{"formula": "Ni3Sn4 (0001)", "sg": "R-3m", "case": "Sn termination above Ni", "xc": "DFT-r2SCAN", "surface formation energy [J/m²]": 0.84}
{"formula": "CdCu2S2SnTe2", "sg": "C2", "xc": "PBEsol+D3(BJ)", "remark": "doubtful: the gap is so narrow that the bands may be crossed or inverted", "calculated electronic band gap [eV]": 0.02}
{"formula": "O6PbSSr", "sg": "P312", "xc": "DSH", "calculated lowest direct band-gap energy E_dir [eV]": 4.517}
{"formula": "NaCdInBr4", "sg": "Pnma", "xc": "DFT-r2SCAN", "magnetic moment [μB/atom]": 0.00}